First-principles data

At the the study of doping limits (r2SCAN, against HSE06's band edges) level, La3InO6 (#148) shows a p-type Fermi level limit above E_v of 1.03 eV and an E_CBM − E_pin for n-type doping of 0.93 eV.
According to the study of doping limits (r2SCAN, against HSE06's band edges), Zn3BeO4 (I-42m) has a p-type Fermi level limit above E_v of 0.48 eV and an E_CBM − E_pin for n-type doping of -1.01 eV.
At the the study of doping limits (r2SCAN, against HSE06's band edges) level, CaZnO2 (#62) shows a p-type Fermi level limit above E_v of 0.67 eV and an E_CBM − E_pin for n-type doping of 0.26 eV.
At the the study of doping limits (r2SCAN, against HSE06's band edges) level, Hf2ZrN4 (#62) shows a p-type Fermi level limit above E_v of 0.50 eV and an E_CBM − E_pin for n-type doping of -1.13 eV.